Simulation summary

r2SCAN+rVV10 predicts that AgGaTeS in I2₁2₁2₁, #24 has an average volume per atom of 25.2 Å³ per atom.
PBEsol+D3(BJ) gives the point defect Pb_Sn (site 3 of 4) in MgLa₂Sn₉ in P4/mmm, #123 (1 out of 18) (remark: doubtful: it includes the strain energy of another functional's geometry) a substitutional energy of 0.33 eV.
r2SCAN predicts that YZrCu in Cmcm has an average Bader charge of Y of 1.45 e, an average Bader charge of Zr of -0.24 e and an average Bader charge of Cu of -1.21 e.
r2SCAN gives CaGaGeN₃ in Cc, #9 an average volume per atom of 12.9 Å³ per atom.
r2SCAN predicts that LuAlC in Cmcm, #63 has a calculated VBM–CBM gap of 0.00 eV.
HSE06 with spin–orbit coupling predicts that hole carriers in Y₄Ti₃O₁₂ in P1̄, #2 has a Seebeck coefficient S at T = 900 K and doping concentration 1e+18 cm⁻³ of 762 μV K⁻¹, a Seebeck coefficient S at T = 900 K and doping concentration 1e+19 cm⁻³ of 564 μV K⁻¹, a Seebeck coefficient S at T = 900 K and doping concentration 1e+20 cm⁻³ of 366 μV K⁻¹ and a Seebeck coefficient S at T = 900 K and doping concentration 1e+21 cm⁻³ of 168 μV K⁻¹.
r2SCAN predicts that La₃Pt₄Ga₄ in Immm, #71 has a density of electronic states at εF of 0.47 per eV per atom.
r2SCAN+rVV10 predicts that CsGaCl₄ in Pnma, #62 has a bulk modulus divided by modulus of rigidity of 3.22, a longitudinal elastic wave velocity (vl) of 2.49 km/s, a transverse speed of sound of 1.17 km/s, a Debye velocity of 1.32 km/s, a T_Debye of 124 K and a minimal lattice thermal conductivity (k_min) of 0.27 W/m·K.